First-principles data

| Crystal | Symmetry | Theory | Result |
|---|---|---|---|
| Ti$_3$Sn | Fm$\bar{3}$m, No. 225 | PW91 | unit cell volume 287.7 Å³; number of formula units Z 4 |
| Sn$_3$N$_4$ (tin nitride) | I$\bar{4}$3d, No. 220 | MACE-MPA-0 (machine-learned potential) | unit cell volume 433.8 Å³; number of atoms in the cell 28 |
| MgNb$_4$O$_{10}$ | P1, No. 1 | DFT-r2SCAN | unit cell volume 177.2 Å³; number of formula units Z 1 |
| La$_3$As$_2$S | Immm, No. 71 | DFT-r2SCAN | unit cell volume (Z = 2) 340.5 Å³ |
| LaPrNi$_4$In$_2$ | C2/m, No. 12 | DFT-PBEsol | unit cell volume 584.1 Å³; number of atoms in the cell 32 |
| Y2H2TeSe3 | Pm | r²SCAN+D3(BJ) | unit cell volume 203.7 Å³; number of atoms in the cell 8 |
| Sc$_5$MgRe$_4$ | P4/mmm, No. 123 | DFT-PBEsol | unit cell volume (Z = 1) 180.1 Å³; volume per atom 18.01 Å³ |
| Pb3Cd2Se5 | C2/m | PET-MAD-S 1.6 (machine-learned potential) | unit cell volume (Z = 2) 538.6 Å³; volume per atom 26.93 Å³ |
| Mg$_4$ZnSe$_5$ | I$\bar{4}$m2, No. 119 | SevenNet-l3i5 (machine-learned potential) | unit cell volume 527.1 Å³; number of formula units Z 2; volume per atom 26.35 Å³ |
| TiSi$_3$O$_8$ | C2/m, No. 12 | DFT-PBE | unit cell volume (Z = 2) 208.4 Å³ |
| La$_2$Pt$_2$Pd$_4$B | I4/mmm, No. 139 | PET-MAD-S 1.6 (machine-learned potential) | unit cell volume (Z = 2) 315.2 Å³ |
| Sr6SeTe5 | C2/m | DFT-r2SCAN | unit cell volume (Z = 2) 876.7 Å³; volume per atom 36.53 Å³ |
| SrCa$_3$Ge$_2$ | Pmc2$_1$, No. 26 | DFT-r2SCAN | unit cell volume 350.5 Å³; number of formula units Z 2 |
| WMoIrPt | Pmmm, No. 47 | TM | unit cell volume 59.58 Å³; number of formula units Z 1; volume per atom 14.90 Å³ |
| Al$_4$AsP$_3$ | P$\bar{4}$3m, No. 215 | SevenNet-0 (machine-learned potential) | unit cell volume (8 atoms) 171.7 Å³ |
| LaAuZnAs$_2$ | P3m1, No. 156 | DFT-PBEsol | unit cell volume 109.8 Å³; number of formula units Z 1 |